First-principles data

rhombohedral SrCaTi2O6 [R3, no. 146] | r²SCAN | theoretical change in the minimum direct gap per unit volumetric strain: 4.56 eV
C11b TaNi2, +1% [110] uniaxial strain | GGA-PBE | density of states within about 0.2 eV of the Fermi energy: 0.434 states/eV per atom | mean Fermi velocity ⟨v_F⟩: 4.198 10⁵ m/s